When Rb2AgInCl6 (R-3) is calculated with r2SCAN + SOC, the spin splitting of the valence band is 0.00 meV, the valence-band spin-splitting coefficient α is 0.00 eV Å, the conduction-electron spin splitting is 0.00 meV and the conduction band spin splitting parameter αc is 0.00 eV Å.